{"compound": "HfCa₂GeO₆", "space_group": "I4/m", "method": "PBEsol", "remark": "doubtful: two programs disagree under PBEsol", "refractive index n (λ = 193 nm)": 2.531, "imaginary part of the refractive index at 193 nm": 1.219}